Q: What does CHGNet 0.3.0 (machine-learned potential) give for Ti6Sc2N (Fm-3m)?
A: The conventional cell volume (36 atoms) is 612.3 Å³.

Task: estimate the HSEsol result for SiAs2O5 (P21).
Answer: conventional cell volume (Z = 2) 240.5 Å³

Task: estimate the DFT-PBEsol result for 4H-SiC (P63mc).
Answer: conventional cell volume (8 atoms) 82.63 Å³

Q: What does PET-MAD-S 1.6 (machine-learned potential) give for zinc silicon phosphide (Ama2)?
A: The conventional cell volume is 608.9 Å³ and the number of formula units Z is 8.

Q: What does DFT (LDA) give for MoHfS2Te2 (P-6m2)?
A: The conventional cell volume (6 atoms) is 132.1 Å³.

Task: estimate the DFT-r2SCAN result for Pb2Si5C (Cmm2).
Answer: conventional cell volume 344.1 Å³ and number of formula units Z 2

Task: estimate the DFT-HSE06 result for Al2InB2N5 (Imm2).
Answer: conventional cell volume 182.4 Å³ and number of formula units Z 2

Q: What does r2SCAN+rVV10 give for AgAuS2 (C2/m)?
A: The conventional cell volume is 160.2 Å³ and the number of atoms in the cell is 8.

Task: estimate the PBE+D3 result for AlGaNSb (R3m).
Answer: conventional cell volume (hexagonal axes, Z = 3) 231.5 Å³

Q: What does SevenNet-0 (machine-learned potential) give for HfTaC2 (P-3m1)?
A: The conventional cell volume is 49.24 Å³ and the number of atoms in the cell is 4.

Q: What does DFT-r2SCAN give for Hf3Sc2CN4 (Cmcm)?
A: The conventional cell volume is 467.6 Å³ and the number of formula units Z is 4.

Q: What does r2SCAN+rVV10 give for HS (P41212)?
A: The conventional cell volume (16 atoms) is 251.6 Å³.

Task: estimate the DFT-PBEsol result for Zr2PtGe2 (C2/m).
Answer: conventional cell volume 355.2 Å³ and number of atoms in the cell 20

Task: estimate the r2SCAN+rVV10 result for ZnNi2MoP3 (P4/nmm).
Answer: conventional cell volume 179.2 Å³ and number of formula units Z 2

Task: estimate the PET-OMat-S (machine-learned potential) result for In5P3Sb2 (I-4m2).
Answer: conventional cell volume 604.4 Å³ and number of atoms in the cell 20

Q: What does rev-vdW-DF2 give for hydrogen (Cmmm) (remark: doubtful)?
A: The conventional cell volume (4 atoms) is 56.24 Å³.

Task: estimate the DFT-HSE06 result for CoReTi4 (Cmmm).
Answer: conventional cell volume (12 atoms) 178.3 Å³

Q: What does MACE-MPA-0 (machine-learned potential) give for HfSc2O2 (Immm)?
A: The conventional cell volume is 137.5 Å³, the number of atoms in the cell is 10 and the volume per atom is 13.75 Å³.

Q: What does DFT-r2SCAN give for CeRaO3 (Pm-3m)?
A: The conventional cell volume (5 atoms) is 89.60 Å³.

Task: estimate the r2SCAN+D3(BJ) result for W2TaS4Se2 (Cm).
Answer: conventional cell volume (18 atoms) 345.8 Å³

Task: estimate the r2SCAN+U+rVV10 result for Fr3Mn2Br7 (I4/mmm).
Answer: conventional cell volume (24 atoms) 839.0 Å³ and volume per atom 34.96 Å³

Task: estimate the r2SCAN+rVV10 result for Ca3PbSnAs2Se2 (R-3m).
Answer: conventional cell volume (hexagonal axes) 1456 Å³ and number of atoms in the cell 54

Q: What does DFT-PBEsol give for InTlI2 (P4/mmm)?
A: The conventional cell volume is 139.1 Å³ and the number of formula units Z is 1.

Q: What does DFT-r2SCAN give for WTa27CdSi8N40 (P3m1)?
A: The conventional cell volume (77 atoms) is 843.1 Å³ and the volume per atom is 10.95 Å³.